Calculated properties

Q: What does WC give for W3MoO12 (space group Pmm2)?
A: The unit-cell volume is 222.6 Å³, the number of formula units Z is 1 and the volume per atom is 13.91 Å³.

Task: estimate the RPBE result for Mg₂SiGeO₆ (space group Cm, No. 8).
Answer: volume of the conventional unit cell 227.0 Å³ and number of formula units Z 2

Q: What does hybrid DFT (HSE06) give for In₄Ga₂P₃As₃ (space group Pmm2, No. 25)?
A: The cell volume (Z = 1) is 302.0 Å³.

Task: estimate the DFT (r2SCAN) result for BaAgSb (space group P6̄m2, No. 187).
Answer: conventional cell volume (3 atoms) 96.27 Å³

Task: estimate the DFT (r2SCAN) result for Ba₃Mg₂Cd₂Au₄ (space group Imm2, No. 44).
Answer: unit cell volume 596.4 Å³ and number of atoms in the cell 22

Q: What does r2SCAN+rVV10 give for Al7RuWSi15O42(O2)3 (space group P1)?
A: The cell volume (Z = 1) is 863.3 Å³ and the volume per atom is 11.99 Å³.

Q: What does r2SCAN+U give for Co2F5 (space group C2)?
A: The unit cell volume is 343.0 Å³ and the number of formula units Z is 4.

Task: estimate the DFT (r2SCAN) result for Sc6Ge (space group P-31m).
Answer: cell volume V 173.0 Å³, number of atoms in the cell 7 and volume per atom 24.71 Å³

Q: What does DFT (r2SCAN) give for LiZrIrSn (space group P4̄3m, No. 215)?
A: The cell volume V is 275.9 Å³ and the number of atoms in the cell is 16.

Q: What does RPBE give for MgO₂ (space group Fm3̄m, No. 225)?
A: The unit cell volume is 126.2 Å³ and the number of atoms in the cell is 12.

Task: estimate the DFT (PBEsol) result for ZrRhPtAu (space group Pmmm).
Answer: conventional cell volume (4 atoms) 64.18 Å³

Task: estimate the r2SCAN+rVV10 result for ThGaBi (space group Cmcm, No. 63).
Answer: unit cell volume 327.1 Å³, number of atoms in the cell 12 and volume per atom 27.26 Å³

Task: estimate the PET-OMat-S (machine-learned potential) result for Ti₄CoNi₃Ge₄ (space group I4̄2m, No. 121).
Answer: conventional cell volume 340.0 Å³, number of atoms in the cell 24 and volume per atom 14.17 Å³

Q: What does rigid-ion Morse (force field) give for Fe₂O₃ (space group R3̄c, No. 167)?
A: The volume of the unit cell (hexagonal axes) is 285.1 Å³, the number of atoms in the cell is 30 and the volume per atom is 9.502 Å³.

Q: What does r2SCAN+rVV10 give for CoSeCl (space group P2₁/m, No. 11)?
A: The cell volume V (6 atoms) is 113.7 Å³.

Q: What does hybrid DFT (HSE06) give for CaLaAu₂As₂ (space group P3̄m1, No. 164)?
A: The cell volume V (Z = 1) is 139.6 Å³.

Task: estimate the hybrid DFT (HSE06) result for BaAg2SnSe2Te2 (space group Fmm2).
Answer: unit cell volume 1008 Å³ and number of atoms in the cell 32

Q: What does MEAM (force field) give for AlN?
A: The volume of the conventional unit cell is 41.76 Å³ and the number of formula units Z is 2.

Task: estimate the rigid-ion Morse (force field) result for Ba₃Sc₂O₆ (space group I4/mmm, No. 139).
Answer: cell volume V (Z = 2) 372.2 Å³

Task: estimate the DFT (PBEsol) result for In2AlAs3 (space group P-3m1).
Answer: cell volume 126.7 Å³ and number of atoms in the cell 6

Q: What does DFT (PBEsol) give for Ga₈Al₄AsPSb₁₀ (space group Cm, No. 8)?
A: The cell volume is 1322 Å³, the number of atoms in the cell is 48 and the volume per atom is 27.55 Å³.

Task: estimate the DFT (PBE) result for tetragonal Ru₂Si₃.
Answer: cell volume (20 atoms) 282.7 Å³ and volume per atom 14.14 Å³

Q: What does DFT (LDA) give for zinc-blende AlP (space group F4̄3m, No. 216)?
A: The volume of the unit cell (8 atoms) is 160.0 Å³ and the volume per atom is 20.00 Å³.

Task: estimate the DFT (PBEsol) result for BaHgS₂ (space group R3̄m, No. 166).
Answer: cell volume (hexagonal axes) 454.1 Å³ and number of formula units Z 3